DFT results

| Crystal | Space group | Functional | Result |
|---|---|---|---|
| LaYRhCu | F-43m | r²SCAN | volume of the conventional unit cell (Z = 4) 351.6 Å³ |
| V-Ru-Zn compound VRu2Zn | Fm-3m | MACE-MPA-0 (machine-learned potential) | unit cell volume (16 atoms) 218.4 Å³ |
| AgZnPSO3 | P1 | SevenNet-l3i5 (machine-learned potential) | cell volume 116.6 Å³; number of formula units Z 1 |
| Hg | R-3m | r²SCAN | cell volume (hexagonal axes, 3 atoms) 80.97 Å³ |
| cubic CaSiO3 perovskite | - | rigid-ion Morse (force field) | unit-cell volume 48.31 Å³; number of atoms in the cell 5 |
| Cu5Se3 (copper selenide) | Pmmn | r2SCAN+rVV10 | unit cell volume (16 atoms) 268.5 Å³; volume per atom 16.78 Å³ |
| Pb3MoO6 (lead molybdenum oxide) | R-3 | PET-OMat-S (machine-learned potential) | unit cell volume (hexagonal axes) 1017 Å³; number of formula units Z 6 |
| K2Ni3S4 (potassium nickel sulfide) | Fmmm | r²SCAN | unit-cell volume (36 atoms) 752.0 Å³ |